First-principles data

1. amorphous Hf33La26Al24Y17 oxide: r2SCAN+rVV10 (remark: a learned potential made the glass; this method failed its lab check; its conductivities tend to be low) 600 K thermal conductivity by the Allen-Feldman (AF) method 0.917 W m-1 K-1
2. non-crystalline Se60Ge25Te15: r2SCAN+rVV10 (remark: a learned potential made the glass; this method failed its lab check; its conductivities tend to be low) 600 K thermal conductivity by the Allen-Feldman (AF) method 0.135 W m-1 K-1
3. non-crystalline ZnO-GeO2-WO3-Ga2O3 (30.4 mol% GeO2, 20.9 mol% WO3 and 4.7 mol% Ga2O3, balance ZnO): r2SCAN+rVV10 (remark: a learned potential made the glass; this method failed its lab check; its conductivities tend to be low) 100 K thermal conductivity by the Allen-Feldman (AF) method 0.367 W m-1 K-1, 150 K thermal conductivity by the Allen-Feldman (AF) method 0.468 W m-1 K-1, 200 K thermal conductivity by the Allen-Feldman (AF) method 0.532 W m-1 K-1, 250 K thermal conductivity by the Allen-Feldman (AF) method 0.577 W m-1 K-1, 400 K thermal conductivity by the Allen-Feldman (AF) method 0.651 W m-1 K-1, 500 K thermal conductivity by the Allen-Feldman (AF) method 0.676 W m-1 K-1
4. amorphous Sb50S50: r2SCAN+rVV10 (remark: a learned potential made the glass; this method failed its lab check; its conductivities tend to be low) 100 K thermal conductivity by the Allen-Feldman (AF) method 0.152 W m-1 K-1, 150 K thermal conductivity by the Allen-Feldman (AF) method 0.169 W m-1 K-1, 200 K thermal conductivity by the Allen-Feldman (AF) method 0.178 W m-1 K-1, 250 K thermal conductivity by the Allen-Feldman (AF) method 0.182 W m-1 K-1, 400 K thermal conductivity by the Allen-Feldman (AF) method 0.188 W m-1 K-1, 500 K thermal conductivity by the Allen-Feldman (AF) method 0.189 W m-1 K-1
5. non-crystalline Si0.51Al0.49O1.05N0.47: r2SCAN+rVV10 (remark: a learned potential made the glass; this method failed its lab check; its conductivities tend to be low) 600 K thermal conductivity by the Allen-Feldman (AF) method 1.53 W m-1 K-1
6. non-crystalline Ge41Se28S24Sb7: r2SCAN+rVV10 (remark: a learned potential made the glass; this method failed its lab check; its conductivities tend to be low) 100 K thermal conductivity by the Allen-Feldman (AF) method 0.173 W m-1 K-1, 150 K thermal conductivity by the Allen-Feldman (AF) method 0.188 W m-1 K-1, 200 K thermal conductivity by the Allen-Feldman (AF) method 0.194 W m-1 K-1, 250 K thermal conductivity by the Allen-Feldman (AF) method 0.198 W m-1 K-1, 400 K thermal conductivity by the Allen-Feldman (AF) method 0.202 W m-1 K-1, 500 K thermal conductivity by the Allen-Feldman (AF) method 0.203 W m-1 K-1
7. non-crystalline Al2O3-MgO-ZrO2 (30.7 mol% MgO and 23.4 mol% ZrO2, balance Al2O3): r2SCAN+rVV10 (remark: a learned potential made the glass; this method failed its lab check; its conductivities tend to be low) 600 K thermal conductivity by the Allen-Feldman (AF) method 1.62 W m-1 K-1
8. non-crystalline Sn0.56Zn0.44O1.56: r2SCAN+rVV10 (remark: a learned potential made the glass; this method failed its lab check; its conductivities tend to be low) 100 K thermal conductivity by the Allen-Feldman (AF) method 0.455 W m-1 K-1, 150 K thermal conductivity by the Allen-Feldman (AF) method 0.603 W m-1 K-1, 200 K thermal conductivity by the Allen-Feldman (AF) method 0.705 W m-1 K-1, 250 K thermal conductivity by the Allen-Feldman (AF) method 0.776 W m-1 K-1, 400 K thermal conductivity by the Allen-Feldman (AF) method 0.885 W m-1 K-1, 500 K thermal conductivity by the Allen-Feldman (AF) method 0.918 W m-1 K-1
9. non-crystalline Se30As29Ag22Ge19: r2SCAN+rVV10 (remark: a learned potential made the glass; this method failed its lab check; its conductivities tend to be low) 600 K thermal conductivity by the Allen-Feldman (AF) method 0.211 W m-1 K-1
10. non-crystalline La2O3/ZrO2-doped SiO2 (14.3 mol% La2O3 and 6.9 mol% ZrO2): r2SCAN+rVV10 (remark: a learned potential made the glass; this method failed its lab check; its conductivities tend to be low) 100 K thermal conductivity by the Allen-Feldman (AF) method 0.365 W m-1 K-1, 150 K thermal conductivity by the Allen-Feldman (AF) method 0.486 W m-1 K-1, 200 K thermal conductivity by the Allen-Feldman (AF) method 0.571 W m-1 K-1, 250 K thermal conductivity by the Allen-Feldman (AF) method 0.632 W m-1 K-1, 400 K thermal conductivity by the Allen-Feldman (AF) method 0.742 W m-1 K-1, 500 K thermal conductivity by the Allen-Feldman (AF) method 0.782 W m-1 K-1